Simulation summary

Within PBEsol, ZnPb5STe5 in P3m1 is found to have a unit cell volume (12 atoms) of 464.0 Å³. AsSBr in P21/m was studied in r²SCAN+D3(BJ)-ATM, where its volume of the unit cell (6 atoms) equals 154.6 Å³ and its volume per atom equals 25.77 Å³. wurtzite ZnS in P63mc was studied in SevenNet-0 (machine-learned potential), where its volume of the conventional unit cell (4 atoms) equals 81.06 Å³ and its volume per atom equals 20.27 Å³. Sc5Se5S2 in C2/m was studied in r2SCAN, where its unit cell volume (Z = 2) equals 511.9 Å³.